DFT results

Au(111) [Fm-3m]/LuIr<sub>2</sub>(111) [Fd-3m] | r²SCAN+rVV10 | work per unit area to separate the interface into two free surfaces: 3.76 J/m2 | smallest cross-interface atomic separation: 2.74 Å | contact potential: 1.09 eV
HgCd3S4 (Pmn21) | r²SCAN+rVV10 and r²SCAN | frequency of the most intense IR-active phonon: 217 1/cm | integrated intensity of the strongest infrared absorption band: 804 km/mol | sum of infrared (IR) band intensities: 2372 km/mol | largest ω<sub>LO</sub> among the polar modes: 300 1/cm
KCa<sub>12</sub>Si<sub>4</sub>O<sub>18</sub>(SO<sub>4</sub>)<sub>2</sub>F (R-3m, no. 166) | r2SCAN | electronic dielectric constant: 2.83 | ε<sub>ion</sub>: 6.11 | index of refraction (n): 1.68 | n<sub>max</sub> − n<sub>min</sub>: 0.018 | normal-incidence reflectivity from ε<sub>∞</sub>: 0.065 | electronic polarizability: 55.1 Å³ per formula unit
CaAl2O4 (P21/m), P substituting for Al (site 1 of 2), 1 in 8 | HSE06 | lattice parameter a: 5.664 Å | length of lattice vector b: 3.848 Å | c-axis length: 7.044 Å | average bond length at the dopant site (6 nearest neighbors): 2.099 Å | relative change in volume per atom: 4.590 %
LaSb5O12 (R-3m) | r2SCAN | hull distance: 0.0 meV atom⁻¹ | E<sub>coh</sub> per atom: 4.70 eV per atom | crystallographic density D<sub>x</sub>: 6.12 g/cm3 | spin-orbit-corrected formation energy per atom: -1.869 eV per atom
Ti<sub>3</sub>Ni<sub>4</sub>Sb<sub>4</sub> (titanium nickel antimonide) (I-42m, no. 121) | HSE06 + SOC | a-axis Seebeck coefficient α<sub>a</sub> (undoped, T = 600 K): 287 μV K⁻¹ | a-axis Seebeck coefficient α<sub>a</sub> (undoped, T = 900 K): 98 μV K⁻¹ | thermoelectric power of the undoped crystal parallel to the c axis at 600 K: -603 μV K⁻¹ | thermoelectric power of the undoped crystal parallel to the c axis at 900 K: -342 μV K⁻¹
V3Fe4Zn (R-3m) | r²SCAN + SOC | MCA constant: 1.02 MJ/m³ | magnetic anisotropy energy (MAE): 0.092 meV per magnetic atom | magnetocrystalline anisotropy field μ₀H_A: 4.7 T | magnetic hardness parameter κ: 2.06 | theoretical limit of the magnetic energy product (BH)_max: 60 kJ/m³ | magnetic polarization J (spin only): 0.55 T
Ti<sub>2</sub>Fe<sub>2</sub>CoIrAl<sub>2</sub> (P-4m2, no. 115) | r2SCAN | zz component of the Ti electric-field-gradient tensor in its principal axis system: 1.38 ×10²¹ V/m² | electric field gradient asymmetry η at the titanium nucleus: 0.88 | modulus of the titanium nuclear quadrupole coupling e²Qq/h: 8.27 MHz | highest Ti NQR frequency: 1.63 MHz | zz component of the Co electric-field-gradient tensor in its principal axis system: -0.35 ×10²¹ V/m² | electric field gradient asymmetry η at the cobalt nucleus: 0.00
MnSc<sub>2</sub>S<sub>2</sub>Se<sub>2</sub> (P1, no. 1) | r²SCAN+rVV10 | net spin moment: 0.71 Bohr magnetons per atom
Ge<sub>5</sub>SnS<sub>5</sub>Te (P3m1, no. 156) | rVV10 (remark: without LO-TO splitting) | highest Γ-point phonon frequency: 281 1/cm
Ag2TeS3 (Cc), carriers: holes | HSE06 with spin-orbit coupling where it matters, averaged at 300 K, over all directions | average hole effective mass (HSE06): 1.17 m0
Ca<sub>2</sub>Pd<sub>3</sub>Al<sub>4</sub>Si (calcium palladium aluminum silicide) (P-4m2, no. 115) | r2SCAN | reflectivity at 450 nm: 57 % | reflectivity at 550 nm: 62 % | reflectivity at 633 nm: 65 % | reflectivity at 650 nm: 66 %
Mg<sub>30</sub>MnNbO<sub>32</sub> (magnesium manganese niobium oxide) (P4/mmm, no. 123) | HSE06 | maximum absolute site-projected moment within Mn spheres: 4.21 μ_B | maximum absolute site-projected moment within Nb spheres: 1.44 μ_B
ScFe<sub>6</sub>P<sub>4</sub> (scandium iron phosphide) (P-6m2, no. 187) | r2SCAN | Sc 3d partial density of states at the Fermi level per eV per Sc atom: 0.28 | Fe 3d partial density of states at the Fermi level per eV per Fe atom: 0.75 | P 3p partial density of states at the Fermi level per eV per P atom: 0.12
LiZnAsS<sub>4</sub> (I-4, no. 82) | r2SCAN | cell volume per atom: 22.3 Å^3/atom
Mn2N (P63/mmc), at 6 GPa | PBEsol | lowest zone-centre optic mode frequency (negative when imaginary): 171.9 1/cm
cubic potassium niobate | B3LYP | lattice parameter a: 4.014 Å [observed: a = 4.02 Å (E2_1 (perovskite type))]
In<sub>2</sub>Ga<sub>4</sub>AlP<sub>7</sub> (indium gallium aluminum phosphide) (Imm2, no. 44), uniaxial strain ε = -2% along [100] | PET-MAD-S 1.6 (machine-learned potential) | cell volume per atom: 21.5 Å^3/atom
VPt<sub>5</sub>P (vanadium platinum phosphide) (P4/mmm, no. 123) | r2SCAN | ⟨q<sub>Bader</sub>⟩(V): 1.42 e | ⟨q<sub>Bader</sub>⟩(Pt): -0.35 e | ⟨q<sub>Bader</sub>⟩(P): 0.31 e
ErB2C2 (P4/mbm, no. 127), free holes | r²SCAN + SOC (remark: The undoped crystal's own electrons and holes change the coefficient by 10 μV/K or more up to 10²¹ per cm³ at 300 K, up to 10²¹ at 600 K and up to 10²¹ at 900 K, and the second set's often at heavier doping and lower temperature too. Those values, of which some even have their sign reversed, hang on the overlap, and on giving electrons and holes the same relaxation time. r2SCAN can close a real gap. In the DFT code and without spin-orbit coupling, HSE06 gives these bands no gap) | Seebeck coefficient (1e+18 cm⁻³ doping, 900 K): -13 μV K⁻¹ | Seebeck coefficient (1e+19 cm⁻³ doping, 900 K): -13 μV K⁻¹ | Seebeck coefficient (1e+20 cm⁻³ doping, 900 K): -13 μV K⁻¹ | Seebeck coefficient (1e+21 cm⁻³ doping, 900 K): -14 μV K⁻¹
Ca<sub>2</sub>SnSb<sub>4</sub> (calcium tin antimonide) (P-4m2, no. 115) | r²SCAN+rVV10 | Ca 3d partial density of states at the Fermi level per eV per Ca atom: 0.27 | Sn 5s partial density of states at the Fermi level per eV per Sn atom: 0.20 | Sn 5p partial density of states at the Fermi level per eV per Sn atom: 0.048 | Sb 5s partial density of states at the Fermi level per eV per Sb atom: 0.013 | Sb 5p partial density of states at the Fermi level per eV per Sb atom: 0.31
CrSb2S4Br (C2/m) | r2SCAN | shear modulus of elasticity: 19 GPa | E: 46 GPa
LiNbO2 (P63/mmc), W substituting for Li, 1 in 8 | r2SCAN (remark: doubtful) | c-axis length: 10.40 Å
Rb2CePuS4 (P2/m) | r²SCAN+rVV10 | CBM effective mass: 11.00 m0